Calculated properties

Formula	Space group	System	Functional	Remark	Result
PbSrCs2F6	Fm-3m	-	r2SCAN	-	electrons per atom (filled shells, Cs 5p) 5.9; band centre from the valence band top (filled shells, Cs 5p) -6.89 eV; electrons per atom (filled shells, Pb 6s) 1.9; band centre from the valence band top (filled shells, Pb 6s) -4.39 eV; electrons per atom (filled shells, Pb 6p) 0.7; band centre from the valence band top (filled shells, Pb 6p) -3.43 eV
Cd(H2PO3)2·H2O	P-1	-	r2SCAN+rVV10	-	electron mass (at 19° from a) 0.87 m_e; electron mass (at 7° from [111]) 1.5 m_e; electron mass (at 14° from [01−1]) 4.7 m_e
Co7Mn	Fm-3m	-1% biaxial strain in the (110) plane	PBEsol	-	volume 10.4 Å³/atom
AlFe2Ge	P4/mmm	-	r2SCAN	-	plasma frequency 4.40 eV; rms Fermi velocity 3.47 ×10⁵ m/s; resistivity times mean free path 10.3 ×10⁻¹⁶ Ω m²; lowest plasma frequency 4.32 eV; highest plasma frequency 4.57 eV; resistivity times mean free path along best axis 10.1 ×10⁻¹⁶ Ω m²
Ag2Cs4SbP	Amm2	-	r2SCAN+rVV10	-	field gradient Vzz (Ag) -21.6 ×10²¹ V/m²; field gradient's asymmetry (Ag) 0.00; field gradient Vzz (Sb) -10.9 ×10²¹ V/m²; field gradient's asymmetry (Sb) 0.12; quadrupole coupling size (Sb) 142 MHz; highest NQR line (Sb) 42.6 MHz
4H-ZnS	-	copper on the zinc site (CuZn), site 2b at 1/3 2/3 0.25, in the growth that favours it most	r2SCAN with HSE06 band edges	further charges may be stable	formation energy with Fermi level in mid gap 0.05 eV
Nb2Mg3O8	Cmce	lithium on the magnesium site (LiMg), site 8e at 0.25 0.13 0.25	DD-RSH-CAM	further charges may be stable	transition level above valence band (0/-1) 2.15 eV; transition level below conduction band (0/-1) 5.80 eV
Ca2As2Te	I4/mmm	-	r2SCAN+rVV10	-	unscreened plasma energy of free electrons 5.87 eV; least unscreened plasma energy over polarisations 0.16 eV; lowest plasmon 14.88 eV; plasmonic quality −ε1/ε2 at 633 nm 2.2; sunlight absorbed by an opaque piece 41 %
Ruddlesden-Popper Zn2K3F7	-	-	LAK	-	theoretical band gap 4.87 eV
P6/mmm NbAu2(10-10) on Pmc21 AlGaN2(010) [wurtzite (10-10)], fit 2	-	-	r2SCAN+rVV10 with HSE06 band edges	this method failed a lab check: a barrier's change between two metals on one substrate	electron barrier 1.87 eV; hole barrier 2.52 eV
Ba2Ta6O21Te2	C2/m	-	r2SCAN	-	static permittivity 34.1
AlInPd2Ni2Zr2	P-4m2	-	r2SCAN	-	wavelength (dip in reflectance) 720 nm; reflectance (dip in reflectance) 38 %
Sn2TaSSe5	P3m1	-2.25% biaxial strain in the (0001) plane	r2SCAN+D3(BJ)	-	volume 23.5 Å³/atom
β-Tl	-	-	r2SCAN	-	unscreened plasma energy of free electrons 8.37 eV; lowest plasmon 9.86 eV; plasmonic quality −ε1/ε2 at 633 nm 0.90; sunlight absorbed by an opaque piece 20 %; daylight through a 10 nm film 21 %; mean interband ε2 from 800 to 2500 nm 20
RhHfLa	P4/nmm	-	r2SCAN	-	colour CIELAB (L*) 75; colour CIELAB (a*) 3; colour CIELAB (b*) -2; colour CIELAB (C*) 4
Cr3HfC2N2	C2/m	-	r2SCAN	-	volume 9.3 Å³/atom